Q: What does r2SCAN give for the Ta-Pt-Al compound TaPt6Al [P4/mmm, no. 123]?
A: The Ta 5d contribution to N(E_F) in states per eV per Ta atom is 0.050, the Pt 5d contribution to N(E_F) in states per eV per Pt atom is 0.18 and the Al 3p contribution to N(E_F) in states per eV per Al atom is 0.092.

Q: What does r2SCAN+rVV10 give for Cs3Ag2HgCl9 (cesium silver mercury chloride) [P-3m1, no. 164]?
A: The Ag 4d contribution to N(E_F) in states per eV per Ag atom is 0.52, the Hg 5d contribution to N(E_F) in states per eV per Hg atom is 0.079 and the Cl 3p contribution to N(E_F) in states per eV per Cl atom is 0.23.

Q: What does r2SCAN give for the Sc-Ru-Cu compound Sc4Ru3Cu [P4/mmm, no. 123]?
A: The Sc 3d contribution to N(E_F) in states per eV per Sc atom is 0.41, the Ru 4d contribution to N(E_F) in states per eV per Ru atom is 0.30 and the Cu 3d contribution to N(E_F) in states per eV per Cu atom is 0.10.

Q: What does r2SCAN give for the Ca-Cu-Zn compound Ca2Cu5Zn4 [Fmmm, no. 69]?
A: The Ca 3d contribution to N(E_F) in states per eV per Ca atom is 0.49, the Cu 3d contribution to N(E_F) in states per eV per Cu atom is 0.098 and the Zn 3d contribution to N(E_F) in states per eV per Zn atom is 0.008.

Q: What does r2SCAN give for the Ni-Rh compound Ni3Rh4 [Immm, no. 71]?
A: The Ni 3d contribution to N(E_F) in states per eV per Ni atom is 0.88 and the Rh 4d contribution to N(E_F) in states per eV per Rh atom is 1.20.

Task: estimate the r2SCAN result for Ti6RhSe2 (titanium rhodium selenide) [P-62m, no. 189].
Answer: Ti 3d contribution to N(E_F) in states per eV per Ti atom 0.76, Rh 4d contribution to N(E_F) in states per eV per Rh atom 0.25 and Se 4p contribution to N(E_F) in states per eV per Se atom 0.033

Q: What does r2SCAN give for the Ca-Cu-Ga compound CaCu5Ga2 [Immm, no. 71]?
A: The Ca 3d contribution to N(E_F) in states per eV per Ca atom is 0.44, the Cu 3d contribution to N(E_F) in states per eV per Cu atom is 0.11, the Ga 4s contribution to N(E_F) in states per eV per Ga atom is 0.067 and the Ga 4p contribution to N(E_F) in states per eV per Ga atom is 0.62.

Task: estimate the r2SCAN result for the La-Co-Ga compound La7Co2Ga2 [Cmmm, no. 65].
Answer: La 5d contribution to N(E_F) in states per eV per La atom 0.86, La 4f contribution to N(E_F) in states per eV per La atom 0.097, Co 3d contribution to N(E_F) in states per eV per Co atom 0.29, Ga 4s contribution to N(E_F) in states per eV per Ga atom 0.027 and Ga 4p contribution to N(E_F) in states per eV per Ga atom 0.40